DFT results

Q: What does r2SCAN+U give for Ca3TbTi4O12 (No. 6) (remark: 4f levels left out)?
A: The net moment without 4f moments is 1 μB per formula unit, the magnetisation without 4f moments is 0.052 T and the spin polarisation at Fermi level percent without 4f moments is 99.